Computed values

Compound & Symmetry & System & Theory & Remark & Harmonic mean of the directional hole effective masses [m_0] \\
\hline
triclinic C$_{20}$H$_{24}$N$_4$O$_{10}$ & P-1 & under 1.5 GPa & mTASK & doubtful & 4.416 \\
orthorhombic CdPb$_2$S$_3$ & Immm & - & LDA & - & 0.253 \\
triclinic C$_4$H$_6$Cl$_{10}$Si$_4$ & P-1 & under 2 GPa & r²SCAN+rVV10 & - & 1.772 \\
AlGeTe3 & P-31m & - & rev-vdW-DF2 & doubtful & 0.550 \\